Calculated properties

- a-Al₂O₃/crystalline Nb₃Ir interface, with 4.5 O/nm² at the interface: r2SCAN (remark: a learned potential made the glass; this method failed its lab check) effective workfunction Φ_eff 4.314 eV
- a-ZrO₂/crystalline NbVN₂ interface, with 4.5 O/nm² at the interface: r2SCAN (remark: a learned potential made the glass; this method failed its lab check) effective workfunction Φ_eff 4.795 eV